Computed values

Calculations on NbWRh6 (space group P-6m2) with DFT-r2SCAN yield a bulk modulus K of 294 GPa.